First-principles data

Calculations on trigonal YPd2AlGa2 (P-3m1) with r2SCAN+SOC yield a volume of the unit cell of 106.4 Å³ and a number of formula units Z of 1. Calculations on PtCu2 (I4/mmm) with DFT (r2SCAN) yield a volume of the unit cell of 76.50 Å³, a number of formula units Z of 2 and a volume per atom of 12.75 Å³.